Computed values

When Cu2O in Cmcm is calculated with r2SCAN meta-GGA (remark: has imaginary modes), the most imaginary phonon frequency is -23 cm-1, the highest phonon frequency is 697 cm-1 and the highest longitudinal phonon frequency at gamma is 697 cm-1.

When Ta2VMn in P4/mmm is calculated with RPA@r2SCAN, the energy of formation is -0.12 eV/atom.

We ran r2SCAN+rVV10 on C₁₂H₂₆Cl₂N₂O₂ in P-1 and found that its energy of formation is -0.33 eV/atom.

When Ba₃CuO₉Ru₂ in C2/m is calculated with r2SCAN meta-GGA, the net moment is 0.00 μB/atom.

When IrMnNi₂ in I-4m2 is calculated with r2SCAN + spin-orbit coupling, the orbital moments (spins along c, Mn) is 0.031 μB and the orbital moments (spins along a, Mn) is 0.051 μB.

When Au₂CoZn₈ in Immm is calculated with r2SCAN meta-GGA, the states at the Fermi level is 0.25 per eV per atom.

When H₃IPb₂ in P-3m1 is calculated with r2SCAN meta-GGA, the density is 7.711 g/cm³, the mean distance to the nearest neighbour is 2.474 Å, the lattice constant a is 4.221 Å, the lattice constant c is 7.597 Å and the mean distance from the I site to its 14 nearest neighbours is 3.665 Å.

When BaCuZn₄ in C2/m is calculated with r2SCAN meta-GGA, the absorption of a small sphere in water (400 to 700 nm) is 16 μm²/μm³ and the absorption of a small sphere in water (700 to 1350 nm) is 4.1 μm²/μm³.

We ran r2SCAN meta-GGA on Hf₅Sb₄ in P6₃/mcm and found that its shear modulus is 45 GPa and its Young's modulus is 121 GPa.

When BrF₆Li in C2/m is calculated with r2SCAN+rVV10, the electron mass within layers is 2.0 m_e, the electron density of states mass is 7.6 m_e, the effective density of conduction states at 300 K is 5.2e+20 per cm³, the distance to the next conduction band is 0.44 eV, the hole mass is 4.4 m_e and the hole mass within layers is 3.5 m_e.

When Bi₃La₆Sb₂Se in C2/m is calculated with r2SCAN+rVV10, the states at the Fermi level per eV per atom of its element (La 5d) is 0.34, the states at the Fermi level per eV per atom of its element (La 4f) is 0.049, the states at the Fermi level per eV per atom of its element (Bi 6s) is 0.001, the states at the Fermi level per eV per atom of its element (Bi 6p) is 0.066, the states at the Fermi level per eV per atom of its element (Sb 5s) is 0.001 and the states at the Fermi level per eV per atom of its element (Sb 5p) is 0.060.

When AgPuRbS₃ in Cmcm is calculated with r2SCAN+rVV10, the electron mass (along a) is 3.5 m_e and the electron mass (along c) is 8.6 m_e.

We ran r2SCAN+rVV10 on Cc BiScO3(010) on F-43m InP(110) and found that its work of separation is 0.965 J/m², its shortest distance across is 2.11 Å and its interface dipole is -1.19 eV.

We ran r2SCAN meta-GGA on AlGaPd₆ in P4/mmm and found that its volume is 14.6 Å³/atom.

When C10H12ClNO3S in P-1 is calculated with r2SCAN+rVV10, the distance to the next valence band is 0.01 eV.

We ran HSE06 hybrid DFT on AlLa₃MgO₈Sr in Amm2 and found that its computed band gap is 4.20 eV.